With r2SCAN+rVV10, we obtain for F-43m InSb(111)A on R-3m Ba3P2O8(0001) a work of separation of 0.47 J/m² and a shortest distance across of 2.55 Å.
With r2SCAN+rVV10, we obtain for P-31m Ta2N(10-10) on Pnma NiSi(001) a work of separation of 3.97 J/m², a shortest distance across of 1.92 Å and a contact potential of -0.34 eV.
With r2SCAN+rVV10, we obtain for a ZnSe(110)/InGaP₂(100) [zincblende (110)] junction, fit 3 a work of separation of 0.57 J/m², a shortest distance across of 2.31 Å and an interface dipole of -0.21 eV.
Calculations on Ca(001) on top of Nb-terminated NbB₂(0001) with r2SCAN+rVV10 yield a work of separation of 2.11 J/m², a work of adhesion (at most twice the metal's surface energy) of 1.10 J/m², a contact angle of 0 degrees and a spacing of 2.83 Å.
Calculations on a La₂O₂S(011̄1)/Nd₂O₂Te(102) junction with r2SCAN+rVV10 yield a work of separation of 0.81 J/m², a shortest distance across of 2.41 Å and an interface dipole of -0.31 eV.
Calculations on Im-3m Li(110) on P2/c ZnWO4(010) with r2SCAN+rVV10 (remark: this method failed a lab check: work of separation) yield a work of separation of 1.64 J/m².
Calculations on an AgGaTe₂(101)/Si₃Ge(112) [diamond structure (110)] junction with r2SCAN+rVV10 yield a work of separation of 1.16 J/m², a shortest distance across of 2.37 Å and an interface dipole of -0.38 eV.
Calculations on Ag(001) on TaN-ended Ta2N(−12−11) (ε-Fe2N structure) with r2SCAN+rVV10 yield a work of separation of 2.73 J/m², a work of adhesion (at most twice the metal's surface energy) of 2.59 J/m², a contact angle of 0 degrees and a spacing of 2.16 Å.
Calculations on Fm-3m LiF(100) on Immm RbO(001), fit 4 with r2SCAN+rVV10 yield a work of separation of 0.122 J/m², a shortest distance across of 3.16 Å and an interface dipole of -0.514 eV.
With r2SCAN+rVV10, we obtain for a tetragonal ZrO₂(100)/Cr₂O₃(011̄2) junction, fit 2 a work of separation of 2.14 J/m², a shortest distance across of 1.94 Å and an interface dipole of -0.858 eV.
With r2SCAN+rVV10, we obtain for a SrS(100)/SiGe(110) junction a work of separation of 0.512 J/m², a shortest distance across of 2.29 Å and an interface dipole of -2.43 eV.
With r2SCAN+rVV10, we obtain for a SiTe₂(0001)/PtSe₂(0001) junction a work of separation of 0.333 J/m², a shortest distance across of 3.72 Å and a contact potential of -0.0283 eV.